Calculations on Zr5Ta4C5N4 (R-3m) with r²SCAN yield a net magnetisation per formula unit of 0.00 μ_B.
Calculations on FeNi5Ir2 (Pbam) with r²SCAN yield a net magnetic moment of 8.30 μB per formula unit.
With GGA-PBEsol, we obtain for Pr2CuSb4 (P-4m2) (remark: 4f moments left out) a net magnetisation per formula unit of 0.00 μ_B.
With OFR2, we obtain for cerium(III) bromide (P63/m) a magnetic moment of 1.0 μB per formula unit.